PBE+U predicts that VRhO3 (R3c) has a volume of the unit cell (hexagonal axes, 30 atoms) of 322.5 Å³ and a volume per atom of 10.75 Å³.

LDA gives SrSbO3 (C2/m) a volume of the unit cell of 283.3 Å³ and a number of atoms in the cell of 20.

r²SCAN gives La2PbSnO6 (P4/mmm) a volume of the unit cell (10 atoms) of 153.5 Å³.

r²SCAN gives Zr2Ta2GaB6 (Cmmm) a volume of the unit cell (22 atoms) of 241.6 Å³.

r²SCAN predicts that Hg2SnPbAs4 (I-42m) has a volume of the unit cell of 469.5 Å³ and a number of atoms in the cell of 16.

r²SCAN gives Ba3Lu3IrO9 (R3) a volume of the unit cell (hexagonal axes, Z = 3) of 734.9 Å³.

r²SCAN gives Sc4Cu3AgO8 (Imm2) a volume of the unit cell (Z = 2) of 418.5 Å³ and a volume per atom of 13.08 Å³.

PBEsol gives Ca3Cu3As2Sb (P-62m) a volume of the unit cell (Z = 1) of 172.5 Å³.

r2SCAN+U+rVV10 gives CoTa2F12 (P-1) a volume of the unit cell of 196.8 Å³ and a number of atoms in the cell of 15.

LDA predicts that RhCu2Al4 (C2/m) has a volume of the unit cell (14 atoms) of 187.1 Å³.

PBE predicts that C49 HfSi2 (Cmcm) has a volume of the unit cell of 196.6 Å³, a number of atoms in the cell of 12 and a volume per atom of 16.38 Å³.

OFR2 gives CoBe5 (F-43m) a volume of the unit cell (Z = 4) of 193.2 Å³.